Computed values

1. wurtzite GaN, Ar interstitial migration, neutral: RPA+ on HSE06's orbitals (remark: r2SCAN's value in the smaller cell, where this and the later corrections are taken, differs from the larger cell's by 0.24 eV; this method missed its lab check) ΔEm for migration in the (0 0 1) plane 1.16 eV
2. VTi7C4 in R3m, rhombohedral, Zr dopant on a Ti site (site 2 of 3), dopant: Zr, 14.3%: DFT-LDA DOS within ~0.4 eV of EF 0.661 states/eV per atom